First-principles data

Compound  Space group  Functional  Result
rhombohedral BaLa2P  R-3m  r2SCAN+rVV10  E_f -0.81 eV/atom
orthorhombic La2CuSi  Amm2  r2SCAN  volume-normalized absorption cross section of a small nanosphere in water (400–700 nm) 18 μm²/μm³; volume-normalized absorption cross section of a small nanosphere in water (700–1350 nm) 6.0 μm²/μm³